Calculated properties

Crystal  Symmetry  Case  Theory  Remark  Result
AuInO₄Zn₂  P6₃/mmc  (21-30) surface  DFT (r2SCAN)  -  surface energy γ 1.11 J m⁻²
HfS₃(001)/Ba₂OTe(001)  -  -  r2SCAN+rVV10  -  work per unit area to separate the interface into two free surfaces 0.350 J m⁻²; minimum distance across the interface d_min 3.63 Å; interfacial dipole 0.432 eV
AlC₂SbTi₄  P-6m2  -  DFT (r2SCAN)  -  density of states at the Fermi level 0.36 per eV per atom
Li₄Sm₃TbTe₈  R-3m  -  r2SCAN+rVV10  4f levels left out  distance to the convex hull 0.0 meV/atom; ρ_calc 5.90 g/cm3; formation energy E_f calculated with spin–orbit coupling (SOC) -1.517 eV per atom